Simulation summary

1. monoclinic diphosphorus triselenide (P2Se3) [P21/c], nanosheet, 3-layer-thick film: PBE+D3(BJ) energy of cleavage 0.41 J/m²
2. hexagonal Gd2Re3Ru [P63/mmc]: DFT-r2SCAN mean atomic volume 18.6 Å³/atom
3. cubic CaCuPb3 [Pm-3m]: DFT-r2SCAN mass density 8.18 g cm⁻³, energy relative to the most stable decomposition products 315 meV per atom, cohesive energy 2.89 eV per atom, electronic DOS g(EF) 0.51 per eV per atom
4. monoclinic SbB3O6 [C2]: DFT-HSE06 computed minimum vertical gap between the valence and conduction bands 5.85 eV, computed Eg (with SOC) 5.29 eV
5. Tl3La2Br15 [R32]: r²SCAN+rVV10 formation energy -1.15 eV per atom
6. RhIrSi [Pnma]: DFT-PBE mass density 13.12 g cm⁻³, energy relative to the most stable decomposition products 21 meV per atom, cohesive energy 6.48 eV per atom, electronic DOS g(EF) 0.62 per eV per atom
7. delafossite AgInO2 [R-3m], +3% biaxial strain in the (0001) plane: DFT-PBE strain energy per atom 13.60 meV per atom, direction-averaged in-plane stress σip (positive for tension) 4.842 GPa
8. rhombohedral Pb3ScCl9 [R-3]: DFT-r2SCAN formation energy -1.67 eV per atom
9. Cu2GaAlS4 [P-42c]: DFT-HSE06 computed minimum vertical gap between the valence and conduction bands 2.20 eV
10. triclinic Mo3Ru2Rh4B6 [P1]: DFT-r2SCAN formation energy -0.34 eV per atom
11. trigonal WMoBSi [P3m1]: DFT-PBEsol bulk elastic modulus 256 GPa
12. MgPdAg2 [P4/mmm]: DFT-PBEsol room-temperature resistivity 3.8 μΩ cm